First-principles data

Task: estimate the r²SCAN+rVV10 result for Pb(111) on C-ended W2C(110) (ζ-Fe2N structure).
Answer: interfacial work of separation 1.48 J m-2, min(W_sep, 2γ_metal) 0.93 J m-2, equilibrium contact angle 0 degrees and vertical distance across the interface 2.28 Å

Task: estimate the optPBE-vdW result for Ca2InSbO6 (C2/m).
Answer: enthalpy of formation -2.37 eV/atom

Task: estimate the r2SCAN result for orthorhombic CaPt5Si3 (calcium platinum silicide) (Cmcm).
Answer: CIELAB lightness 75, a* value 1, b* (CIELAB color) 4 and metric chroma C*ab 4

Q: What does r²SCAN with HSE06 band edges give for interstitial O in La2O2Te (I4/mmm) (in the growth that favours it most) (remark: further charges may be stable)?
A: The ΔEf(q = 0) with the Fermi energy at the VBM is 1.01 eV and the ΔEf(q = -2) with the Fermi energy at the VBM is 3.49 eV.

Q: What does r²SCAN+rVV10 give for CsInSe2 (C2/c)?
A: The cell volume per atom is 35.2 Å3/atom.

Task: estimate the r2SCAN result for orthorhombic SmCrS3 (samarium chromium sulfide) (Pnma).
Answer: cV(298 K) 0.376 kJ/(kg K)

Q: What does r2SCAN give for tetragonal TiMo2B2 (titanium molybdenum boride) (P4/mbm)?
A: The Ti 3d PDOS at EF (states/eV/Ti atom) is 0.38, the Mo 4d PDOS at EF (states/eV/Mo atom) is 0.29 and the B 2p PDOS at EF (states/eV/B atom) is 0.040.

Task: estimate the r2SCAN result for rhombohedral CoNi2PdAl4 intermetallic (R-3m).
Answer: Ni quadrupolar coupling magnitude 1.13 MHz and highest-frequency Ni NQR line 0.567 MHz

Q: What does r2SCAN give for orthorhombic AcRh2Si (actinium rhodium silicide) (Cmcm)?
A: The unscreened Drude plasma frequency ħω_p is 3.23 eV, the lowest of the three principal unscreened plasma energies is 2.42 eV, the first (lowest) plasmon energy is 12.34 eV, the solar absorptance of an opaque sample is 45 %, the daylight transmission at 10 nm thickness is 25 % and the energy width ΔE of the hyperbolic window is 0.00 eV.

Q: What does r2SCAN give for a small electron polaron in triclinic GaAl3O6 (gallium aluminum oxide) (P-1) (remark: no self-trapped carrier was found)?
A: The polaron self-trapping energy is 0.00 eV.

Q: What does r²SCAN+rVV10 give for InP2S6 (R3) (at 600 K)?
A: The median MFP of heat-carrying phonons is 19 nm, the median velocity of the phonons responsible for heat conduction is 2.3 km/s and the median heat-carrier lifetime is 7.3 ps.

Task: estimate the r²SCAN shifted to the HSE06 gap result for rhombohedral Ba6Ca6Mg(CO3)13 (R3).
Answer: n(0) 1.66, ε∞ 2.75, refractive index at 589 nm 1.67, static electronic birefringence 0.147, birefringence at 589 nm 0.154 and reciprocal dispersive power 66
As measured, Ba6Ca6Mg(CO3)13 (benstonite, R-3) has a refractive index of 1.527 (at 589 nm, along c).

Q: What does r2SCAN give for tetragonal Rb2NaPbF6 (rubidium sodium lead fluoride) (I4/m)?
A: The electron density-of-states effective mass is 2.4 mₑ, the CB effective density of states at 300 K is 9.5e+19 cm^-3, the hole effective mass is 7.4 mₑ, the mdh* is 6.8 mₑ, the effective DOS Nv (T = 300 K) is 4.4e+20 cm^-3 and the energy separation to the next valence band of the same spin is 2.92 eV.

Q: What does SevenNet-l3i5 (machine-learned potential) give for Cd3In2O6 (R3m) (remark: without LO-TO splitting)?
A: The highest Γ-point phonon frequency is 527 cm⁻¹.

Q: What does r2SCAN give for tetragonal Mg5Pd4Pt intermetallic (P4/mmm) (+2.25% shear deformation between [100] and [001])?
A: The strain energy is 1.862 meV atom⁻¹ and the shear stress σs is 1.706 GPa.

Q: What does PET-MAD-S 1.6 (machine-learned potential) give for cubic Y3PbC (yttrium lead carbide) (Pm-3m) (under biaxial strain of -1.6% in the (110) plane)?
A: The strain energy is 6.881 meV atom⁻¹ and the mean in-plane stress σ∥ (positive = tensile) is -2.953 GPa.